{"formula": "cubic TaFeCoSn", "sg": "F-43m", "xc": "DFT (r2SCAN)", "heat of formation [eV atom⁻¹]": -0.07}
{"formula": "hexagonal ScOs2", "sg": "P63/mmc", "xc": "vdW-DF-cx", "heat of formation [eV atom⁻¹]": -0.36}
{"formula": "tetragonal LaAuGa6", "sg": "P4/mmm", "xc": "r²SCAN-L", "heat of formation [eV atom⁻¹]": -0.43}
{"formula": "tetragonal YTaCo", "sg": "P4/nmm", "xc": "DFT (r2SCAN)", "heat of formation [eV atom⁻¹]": -0.09}
{"formula": "orthorhombic TaPd3Si5", "sg": "Imm2", "xc": "AM05", "remark": "doubtful: it includes the strain energy of another functional's geometry", "heat of formation [eV atom⁻¹]": -0.22}
{"formula": "orthorhombic TaB2", "sg": "Pmmn", "xc": "rev-vdW-DF2", "heat of formation [eV atom⁻¹]": -0.31, "experimental value": "TaB2 (hexagonal, P6/mmm): formation enthalpy = -209.2 kJ/mol (298 K)"}
{"formula": "orthorhombic Ti2NbCo3", "sg": "Amm2", "xc": "DFT (r2SCAN)", "remark": "doubtful: it includes the strain energy of another functional's geometry", "heat of formation [eV atom⁻¹]": 0.12}
{"formula": "Rb4KBa", "sg": "P-3m1", "case": "no spin", "xc": "DFT (r2SCAN)", "heat of formation [eV atom⁻¹]": 0.05}